Calculated properties

Mg3Si2 in P4/mbm, neutral Mg self-interstitial, 40-atom host supercell / SCAN+rVV10 / average DOS within approximately ±0.4 eV of the Fermi level: 0.290 states/eV per atom
BaV4O9 in P4/n / r2SCAN+U / formation energy from the elements: -2.65 eV/atom
Co9Ta2W in P4/mmm / r2SCAN / absolute value of the spin moment μS at the Ta site (SOC included): 0.25 μB / absolute value of the spin moment μS at the W site (SOC included): 0.27 μB / total spin moment (SOC included): 4.63 μB per formula unit
NaPdPu2S4 in Cmcm / r2SCAN / net spin moment: 1.13 μB per atom
As2CsGaZn in C2/m / r2SCAN+rVV10 shifted to the HSE06 gap / long-wavelength index of refraction: 2.98 / ε∞: 8.88 / RI at 589 nm: 3.45 / zero-frequency electronic birefringence Δn(0): 0.284 / optical birefringence at 589 nm: 0.615 / threshold energy for direct absorption of 1 per micrometer: 1.22 eV
CrIrMn2 in P4/mmm / r2SCAN / average volume per atom: 14.0 Å3/atom
inverse spinel In2MgS4 in Imma / PBE0 (remark: in the model cell's axes, which needn't be the real crystal's) / elastic stiffness c11: 130 GPa / elastic stiffness c12: 38.5 GPa / elastic stiffness c13: 65.0 GPa / elastic stiffness c33: 98.8 GPa / elastic stiffness c44: 42.2 GPa / elastic stiffness c66: 16.9 GPa
ZrAgSn2 in P4/nmm / r2SCAN / real part ε1 of the complex permittivity for 633 nm light: -0.15 / imaginary part of the relative permittivity at 633 nm: 27
TiRuNiZn in Pmmm / PBEsol (remark: without LO-TO splitting) / highest phonon wavenumber at q = 0 (without LO–TO splitting): 275 1/cm
NbNi6V in P-6m2 / HSE06 / theoretical band gap: 0.00 eV
Ca2LaN2 in R-3m / r2SCAN+rVV10 / theoretical band gap: 0.00 eV
Al2La in P63/mmc / r2SCAN / spectral extent of optical hyperbolicity: 0.00 eV / average interband ε₂ between 800 and 2500 nm: 43